First-principles data

Q: What does the RPA on the bulk modulus (on r2SCAN's orbitals) give for AlGeO3 (P-31m)?
A: The random phase approximation (RPA) bulk modulus B is 153 GPa.

Task: estimate the r2SCAN and r2SCAN+rVV10 result for HgBeTe₂ (Pna2₁).
Answer: n (E ∥ a) 2.941, refractive index for polarisation parallel to the b-axis 3.084 and n (E ∥ c) 3.068

Q: What does r2SCAN meta-GGA give for ε-Cu₁₅Si₄?
A: The heat of formation is -0.08 eV per atom.

Task: estimate the r2SCAN meta-GGA result for MgMoFe4 (F-43m).
Answer: d ln μ/d ln V of the magnetic moment μ 1.32 and B 136 GPa